First-principles data

DFT (r2SCAN) run on Y8NiAg2 (space group C2/m, #12) (remark: metallic, and in good metals electrons carry most of the heat) finished: K/μ = 2.35, longitudinal sound velocity = 3.89 km/s, transverse speed of sound = 2.02 km/s, v_m = 2.27 km/s, θ_Debye = 225 K, κ_min = 0.49 W/(m·K)
hybrid DFT (HSE06) run on non-crystalline Ge20Sb11Te35.9Se33.1 (remark: a learned potential made the glass) finished: calculated electronic gap not counting tail states = 1.656 eV
r2SCAN+rVV10 run on Hf2Se3S (space group Pmn21, #31), T = 600 K finished: v_median of heat carriers along the axis of smallest κ = 1.2 km/s, median relaxation time of heat-carrying phonons along the lowest-κ direction = 32 ps
PBEsol on HSE06 bands run on HZO (space group P-1, #2), hole transport finished: phonon cutoff energy = 100 meV
DFT (r2SCAN) run on K5(PO4)F2 (space group Amm2, #38) finished: average electron effective mass = 0.63 m₀
r2SCAN+rVV10 run on C16H13Cl (space group P-1) finished: calculated energy gap = 3.28 eV
r2SCAN + spin-orbit coupling run on LaYCr2O8 (space group I-4m2) finished: μ₀M_spin = 0.14 T
DFT (r2SCAN) run on NiAs2O (space group P21/m, #11) finished: density = 5.01 g cm⁻³
DFT (r2SCAN) run on BaMgAuZn2 (space group Imm2, #44) finished: wavelength of the reflectance dip = 510 nm, reflectance at the dip minimum = 54 %
DFT (r2SCAN) run on Pb4SSe2Te (space group Cmmm) finished: V/N = 30.0 Å3/atom
r2SCAN+rVV10 run on LaSnOTe2 (space group P4/nmm) finished: L* (CIELAB colour) = 68, a* value = -13, CIE b* = 11, CIELAB chroma = 17
hybrid DFT (HSE06) run on KScO2 (space group R-3m, #166), Vac_Sc finished: (2-/3-) charge transition level above the VBM = 1.75 eV, (2-/3-) charge transition level below the CBM = 3.61 eV
SCAN run on Bi2Mo2O9 (space group P21/c, #14) finished: formation enthalpy = -1.80 eV atom⁻¹
r2SCAN+rVV10 run on AlB3P3As (space group Pm, #6) finished: harmonic average of the effective mass of holes over crystal directions = 0.354 m₀
hybrid DFT (HSE06) run on SrTe3 (space group P4/mbm) (remark: doubtful: the cell's symmetry or starting geometry may have kept it from a lower structure) finished: calculated energy gap = 1.20 eV
r2SCAN+U+rVV10 run on NaAgFeCl5 (space group C2/c, #15) finished: Na-site V_zz = -1.50 ×10²¹ V/m², EFG asymmetry (Na) = 0.59, Na quadrupolar coupling constant C_Q (absolute value) = 3.77 MHz, highest zero-field quadrupole resonance frequency of the Na nuclei = 1.99 MHz, Ag-site V_zz = -11.7 ×10²¹ V/m², EFG asymmetry (Ag) = 0.74
r2SCAN + spin-orbit coupling run on Ni5As (space group C2/m) finished: μ₀M_spin = 0.34 T
r2SCAN+rVV10 run on Pt(111)/SrZn2P2(0001) finished: minimum distance across the interface d_min = 2.38 angstrom, interface dipole barrier = 1.50 eV
DFT (r2SCAN) run on Cs2Tl2ZnF6 (space group C2/m, #12) finished: formation enthalpy = -2.41 eV atom⁻¹
DFT (r2SCAN) run on SrGaTeO5 (space group C2/c, #15) finished: Ga quadrupolar coupling constant C_Q (absolute value) = 12.2 MHz, highest zero-field quadrupole resonance frequency of the Ga nuclei = 6.14 MHz, Te-site V_zz = -3.60 ×10²¹ V/m², EFG asymmetry (Te) = 0.87
DFT (r2SCAN) run on Pd6InSn (space group P4/mmm) finished: unscreened intraband plasma energy = 4.31 eV, minimum principal-axis bare plasma energy ħω_p,min = 4.26 eV, LSPR quality factor −ε′/ε″ (λ = 633 nm) = 0.40, solar absorptance of an opaque sample = 37 %, T_lum (film thickness 10 nm) = 18 %, hyperbolic window width = 0.00 eV
DFT (r2SCAN) run on Sc2MgAl5 (space group Amm2, #38) finished: L* (CIELAB colour) = 82, a* value = -1, CIE b* = 1, CIELAB chroma = 2
r2SCAN + spin-orbit coupling run on LaV3O9 (space group C2221, #20), electron transport (remark: The electrons are so heavy that they may hop rather than move in bands, which the calculation assumes) finished: maximum PF/τ at 300 K = 4.7 ×10¹⁰ W/(m K² s), maximum PF/τ at 600 K = 5.2 ×10¹⁰ W/(m K² s), maximum PF/τ at 900 K = 5.2 ×10¹⁰ W/(m K² s)
DFT (r2SCAN) run on Pd4Cu3Sb2 (space group C2/m, #12) finished: C11 = 202 GPa, C12 = 127 GPa, C13 = 121 GPa, C22 = 180 GPa, C23 = 128 GPa, C33 = 183 GPa